Computed values

Calculations on AlMn (space group P4/mmm) with r2SCAN+rVV10 (remark: not the ground state; doubtful: it relaxed to a cell whose proportions differ from the given one's by over 8%) yield a unit cell volume of 28.03 Å³, a number of formula units Z of 1 and a volume per atom of 14.02 Å³.
With DFT-PBEsol, we obtain for trigonal MoTaC2 (space group P3m1, #156) a cell volume (8 atoms) of 98.54 Å³.
With PET-OMat-S (machine-learned potential), we obtain for monoclinic HfW2Sn (space group P2_1/m, #11) a unit cell volume (8 atoms) of 151.6 Å³.
Calculations on monoclinic La2Ti2Ge2O11 (space group Cm, #8) with DFT-r2SCAN yield a unit-cell volume (Z = 2) of 395.8 Å³.
With DFT-PBE, we obtain for monoclinic MgCd3Se2S2 (space group Pm, #6) a volume of the unit cell of 219.6 Å³, a number of atoms in the cell of 8 and a volume per atom of 27.45 Å³.
Calculations on cubic AgTeF6 (space group Fm-3m, #225) with optB88-vdW yield a unit cell volume of 649.8 Å³, a number of formula units Z of 4 and a volume per atom of 20.30 Å³.
Calculations on orthorhombic TaRu4Al4 (space group Cmmm, #65) with DFT-r2SCAN yield a unit cell volume (36 atoms) of 504.0 Å³.
Calculations on Nb2Ni (space group C2/m) with DFT-r2SCAN yield a cell volume (Z = 2) of 92.32 Å³ and a volume per atom of 15.39 Å³.
With r2SCAN+rVV10, we obtain for trigonal Zr3S4Te2 (space group P-3m1, #164) a cell volume V (9 atoms) of 229.4 Å³.
With SevenNet-l3i5 (machine-learned potential), we obtain for trigonal Ca3HfMn2O9 (space group P-3m1, #164) a volume of the conventional unit cell of 178.5 Å³ and a number of atoms in the cell of 15.
With SCAN, we obtain for hexagonal TiMoN2 (space group P-6m2, #187) a cell volume V of 39.21 Å³ and a number of atoms in the cell of 4.
Calculations on B2 RuTi (space group Pm-3m, #221) with DFT-r2SCAN yield a unit cell volume of 28.84 Å³ and a number of formula units Z of 1.
Calculations on orthorhombic ZrGa2 (space group Cmcm, #63) with PET-OMAD-S (machine-learned potential) yield a unit cell volume (12 atoms) of 213.5 Å³.
Calculations on rhombohedral HfMoCN (space group R3m, #160) with DFT-r2SCAN yield a unit cell volume (hexagonal axes, 12 atoms) of 133.1 Å³.
With DFT-PBE, we obtain for orthorhombic Zn3Ge3P4F4 (space group Imm2, #44) a unit cell volume (28 atoms) of 537.5 Å³.
With r2SCANh, we obtain for CaV4O9 (space group P4/n) a conventional cell volume (28 atoms) of 343.3 Å³.
Calculations on cubic MgCd15O16 (space group Im-3m, #229) with DFT-HSE06 yield a conventional cell volume of 820.5 Å³ and a number of atoms in the cell of 64.
Calculations on Sr2ZnCoO4 (space group P21/m) with r2SCAN+U yield a conventional cell volume of 220.0 Å³, a number of atoms in the cell of 16 and a volume per atom of 13.75 Å³.
Calculations on monoclinic La4Rh2Zn5 (space group P2/m, #10) with DFT-r2SCAN yield a unit cell volume (Z = 1) of 258.8 Å³ and a volume per atom of 23.53 Å³.
Calculations on SnPt2S2Te2Se2 (space group Cm) with HSE06+D3(BJ) (remark: doubtful: it relaxed to a cell whose proportions differ from the given one's by over 8%) yield a volume of the unit cell of 386.6 Å³ and a number of atoms in the cell of 18.
Calculations on triclinic Tl4Mo5O17 (space group P-1, #2) with DFT-r2SCAN yield a conventional cell volume (52 atoms) of 853.8 Å³ and a volume per atom of 16.42 Å³.
With PET-OMAD-S (machine-learned potential), we obtain for tetragonal CuGaO2 (space group I-42d, #122) a conventional cell volume (Z = 4) of 186.2 Å³ and a volume per atom of 11.64 Å³.
With r2SCAN+SOC, we obtain for tetragonal Y2W (space group I4/mmm, #139) a unit cell volume (6 atoms) of 159.2 Å³.
Calculations on monoclinic AgSbS (space group C2/m, #12) with DFT-HSE06 yield a cell volume V (Z = 4) of 305.8 Å³ and a volume per atom of 25.49 Å³.
With DFT-r2SCAN, we obtain for monoclinic TiWGa6 (space group C2/m, #12) a volume of the unit cell of 241.2 Å³, a number of formula units Z of 2 and a volume per atom of 15.07 Å³.
Calculations on trigonal Si4CGe3 (space group P3m1, #156) with DFT-HSE06 yield a unit cell volume (8 atoms) of 147.5 Å³.
Calculations on orthorhombic Th3Pt3As4 (space group Imm2, #44) with r2SCAN+rVV10 yield a unit cell volume of 439.2 Å³ and a number of formula units Z of 2.
Calculations on monoclinic Mo2Pt4NiSi5 (space group Pm, #6) with DFT-PBEsol yield a volume of the unit cell (12 atoms) of 173.1 Å³.
Calculations on orthorhombic PtRu5Al6 (space group Cmmm, #65) with MACE-MPA-0 (machine-learned potential) yield a conventional cell volume of 327.7 Å³ and a number of atoms in the cell of 24.
With CHGNet 0.3.0 (machine-learned potential), we obtain for WAg (space group Cmmm) a volume of the unit cell (4 atoms) of 67.64 Å³.
With MACE-MPA-0 (machine-learned potential), we obtain for cubic TiGa4 (space group Im-3m, #229) a volume of the unit cell (Z = 2) of 214.3 Å³.
With PET-OMat-S (machine-learned potential), we obtain for cubic PdCd3 (space group Pm-3m, #221) a volume of the conventional unit cell of 77.32 Å³ and a number of atoms in the cell of 4.